{"compound": "CaZnSnAs₂", "space_group": "Cmc2₁", "method": "r2SCAN", "calculated rate of change of the minimum vertical gap with the natural logarithm of volume [eV]": -0.59, "bulk modulus (K) [GPa]": 46.1}
{"compound": "CaMn2AsN", "space_group": "Cmcm", "method": "r2SCAN", "calculated rate of change of the minimum vertical gap with the natural logarithm of volume [eV]": 4.39, "logarithmic derivative of the magnetic moment with respect to volume": 0.75, "bulk modulus (K) [GPa]": 72.6}
{"compound": "BaCu₂Sb₂Se₆", "space_group": "P-1", "method": "r2SCAN+rVV10", "calculated rate of change of the minimum vertical gap with the natural logarithm of volume [eV]": 1.38, "bulk modulus (K) [GPa]": 13.7}